Simulation summary

* Hf6Ru5Ir (Immm): r²SCAN mean Bader basin volume (Hf) 12.7 Å³, mean Bader basin volume (Ru) 20.7 Å³, mean Bader basin volume (Ir) 23.2 Å³
* Tl₂CsPBr₆ (R3m): r²SCAN+rVV10 calculated band gap 2.5 eV
* AuBiO₃ (Pbcm): r²SCAN electron density of states mass 1.7 m_e, effective density of conduction states at 300 K 5.6e+19 per cm³, distance to the next conduction band 0.00 eV, hole mass 0.95 m_e, hole density of states mass 1.1 m_e, effective density of valence states at 300 K 2.9e+19 per cm³
* Ga₃Ag₃Ca (P2₁/m), (010)-oriented surface, 4.4-Å-thick slab: r²SCAN density of states within about 0.2 eV of the Fermi level 0.472 states/eV per atom
* ordered CuGaSe₁.₅S₀.₅ (C2): r²SCAN+rVV10 formation energy -0.6 eV per atom
* C₇H₁₃N₃O₃ (P2₁): r²SCAN+rVV10 elastic constant (C44) 2.6 GPa, elastic constant (C55) 13.6 GPa, elastic constant (C66) 3.0 GPa, elastic constant (C15) -1.4 GPa, elastic constant (C25) 1.5 GPa, elastic constant (C35) -2.6 GPa
* Ga₄AlN₃As₂ (P1): AK13 electron effective mass 0.15 electron masses
* SnPt₆Ba₂B (R3̄m): r²SCAN absorption of a small sphere in water (400 to 700 nm) 20 μm²/μm³, absorption of a small sphere in water (700 to 1350 nm) 4.6 μm²/μm³
* Mo₂MnS₄ (C2/m): r²SCAN electron mass (along b) 0.87 m_e, electron mass (at 4° from the normal to the ab plane) 7.7 m_e, electron mass (at 4° from a) 12 m_e
* PdNbSi (P2₁/m): r²SCAN mean Bader basin volume (Nb) 14.4 Å³, mean Bader basin volume (Pd) 17.0 Å³, mean Bader basin volume (Si) 14.0 Å³
* PaSr₂P₃ (Fddd): r²SCAN+rVV10 volume 26 Å³ per atom
* MoPdSr₂O₆ (C2/m): r²SCAN nearest neighbours (Mo–O) 1.87 Å, nearest neighbours (Pd–O) 2.01 Å, nearest neighbours (Sr–O) 2.44 Å
* Pb2FePaO8 (Cmmm): r²SCAN shifted to the HSE06 gap calculated onset above band gap 0.52 eV, onset of direct absorption at 10 per μm 3.10 eV, direct absorption at 589 nm 0.00 per μm, efficiency of an ideal solar cell 0.5 μm thick by direct absorption 7.5 %
* ordered MgSn₀.₅Ge₀.₅N₂ (Pmn2₁): r²SCAN hole mass (along a) 0.70 m_e, hole mass (along c) 5.0 m_e, hole mass (along b) 16 m_e
* a-(SnO₂)₀.₅₅₆(In₂O₃)₀.₂₃₅(ZnO)₀.₂₁: r²SCAN (remark: a learned potential made the glass) static dielectric constant 15.4
* MgB₂S₄O₁₆ (C2/c): r²SCAN gap slope with pressure 74.3 meV/GPa, calculated gap slope with log volume -2.49 eV, calculated least direct gap slope with log volume -2.29 eV, hydrostatic bulk modulus 33.6 GPa
* Ti₅HfC₃N₃ (P4mm), neutral C-site vacancy (site 3 of 3), supercell size: 48 atoms: GGA-PBEsol density of states within about 0.4 eV of the Fermi level 0.324 states/eV per atom
* IrMn₂Br₈ (C2/m): HSE sizes of the largest moments within atomic spheres (Mn) 4.48 μB, sizes of the largest moments within atomic spheres (Ir) 0.50 μB
* In₈IrCa₂ (P4/mmm): r²SCAN states at Fermi level with spin-orbit coupling 0.37 per eV per atom
* ScMn2Sn2 (I4/mmm): r²SCAN with spin–orbit coupling magnetic anisotropy constant -1.15 MJ/m³, magnetic anisotropy energy -0.38 meV per magnetic atom, spin magnetisation 0.84 T
* chalcopyrite AgAlS2 (I-42d): r²SCAN+rVV10 lattice thermal conductivity along a at 300 K by the Boltzmann equation in r2SCAN 1.13 W/(m K), lattice thermal conductivity along b at 300 K by the Boltzmann equation in r2SCAN 1.13 W/(m K), lattice thermal conductivity along c at 300 K by the Boltzmann equation in r2SCAN 1.00 W/(m K), free path beyond which half of the heat is carried at 300 K by the Boltzmann equation in r2SCAN 4.8 nm, mean lattice thermal conductivity with one isotope of each element at 300 K by the Boltzmann equation in r2SCAN 1.09 W/(m K), share of the heat-carrying phonons' scattering that is by four-phonon collisions at 300 K by the Boltzmann equation in r2SCAN 33.1 %
* LaIrInGa4 (P4/mmm): r²SCAN mean Bader charge (La) 1.27 e, mean Bader charge (Ir) -1.38 e, mean Bader charge (In) -0.31 e, mean Bader charge (Ga) 0.11 e
* Al₉Ni₄Ho₁₁ (Cmmm): r²SCAN shear modulus 46 GPa, Young's modulus 115 GPa
* Ag2AlGaTe4 (I-4): r²SCAN formation energy -0.4 eV per atom
* SeS₂ (P1): r²SCAN+rVV10 electron density of states mass 0.92 m_e, effective density of conduction states at 300 K 2.2e+19 per cm³, distance to the next conduction band 0.65 eV, hole mass 1.7 m_e, hole density of states mass 3.3 m_e, effective density of valence states at 300 K 1.5e+20 per cm³
* Al₁₅Ca₂Ba₂ (R3̄m): r²SCAN surface energy of the lowest termination of the easiest face 0.51 J/m²
* ZnV₄C₂As (P6̄m2): HSE volume 12 Å³ per atom
* CoSb₂Te₅ (P3̄): r²SCAN+rVV10 magnetic moment 0.0 μB per atom
* C49 ZrSi₂ (010)/cubic BAs (110) junction: r²SCAN+rVV10 (remark: this method failed a lab check: work of separation) work of separation 2.28 J/m²
* FeTi₃ (Cmcm): r²SCAN field gradient Vzz (Fe) 4.69 ×10²¹ V/m², field gradient's asymmetry (Fe) 0.02
* CaCuO2 (P4/mmm), neutral O vacancy, O-rich: r²SCAN unrelaxed formation energy 3.30 eV, change of net moment 0.0 μB
* V₃CoO₈ (Iba2): r²SCAN+U nearest neighbours (V–O) 1.63 Å, nearest neighbours (Co–O) 2.00 Å